Calculated properties

crystal & space group & case & method & remark & result \\
\hline
La₃Rh₇Au₂ & #166 & - & r2SCAN meta-GGA & - & ħω_p (intraband, unscreened) 2.83 eV; lowest unscreened intraband plasma energy over electric-field directions 2.00 eV; lowest plasmon energy ħω_pl 10.67 eV; plasmonic quality factor −ε_1/ε_2 at 633 nm 0.33; solar absorptance of an opaque sample 37 %; luminous transmittance of a 10 nm thick film 21 % \\
YScO₂S & #99 & at 600 K & r2SCAN meta-GGA & - & ω at 50% κ_ph accumulation (100 nm grains) 93 cm^-1; ω at 90% κ_ph accumulation (100 nm grains) 381 cm^-1 \\
InTi₃Te₆ & #11 & - & r2SCAN+rVV10 & - & occupied Te 5s band centre relative to E_F -11.41 eV; Te 5p orbital occupancy per atom 4.4; occupied Te 5p band centre relative to E_F -3.03 eV \\
BiSc₂IrO₈ & #65 & - & r2SCAN meta-GGA & - & elastic stiffness constant C44 76.2 GPa; elastic stiffness constant C55 101 GPa; elastic stiffness constant C66 29.0 GPa \\
NbVMn₄ & #216 & - & r2SCAN meta-GGA & - & shear modulus of elasticity 81.6 GPa; Young's modulus 192 GPa; lateral contraction ratio ν 0.17; crystallographic density D_x 7.29 g/cm3; bulk modulus 98.2 GPa; A^U 0.02 \\
perovskite HoCrO₃ & - & - & r2SCAN+U & - & heat of formation -3.27 eV per atom \\
CaLaRh2 & Fm-3m & - & r2SCAN meta-GGA & - & calcium 3d density of states at the Fermi energy per eV per calcium atom 0.22; lanthanum 5d density of states at the Fermi energy per eV per lanthanum atom 0.38; lanthanum 4f density of states at the Fermi energy per eV per lanthanum atom 0.036; rhodium 4d density of states at the Fermi energy per eV per rhodium atom 0.36 \\
VRuGa & I4mm & - & MACE-MPA-0 (machine-learned potential) & without LO-TO splitting & maximum zone-center phonon frequency (no LO-TO splitting) 239 cm^-1 \\
largely disordered BaMo on amorphous Al2O3 & - & - & r2SCAN meta-GGA & a learned potential made the glass; this method failed its lab check & metal gate effective work function 3.150 eV \\
amorphous B₇Co₇₈Zr₁₅ & - & - & r2SCAN meta-GGA & a learned potential made the glass & mass density ρ_m 8.26 g/cm3 \\
AgNbO3 & Pm-3m & (210) surface, ending in half a plane of AgO over NbO2, from the bulk band edges & r2SCAN meta-GGA & - & surface ionisation energy 6.28 eV \\
Ti₃TaMoAl & #139 & - & EAM (force field) & doubtful: it relaxed to a cell whose proportions differ from the given one's by over 8% & lowest optical phonon frequency at Γ (imaginary shown as negative) 88.47 cm^-1 \\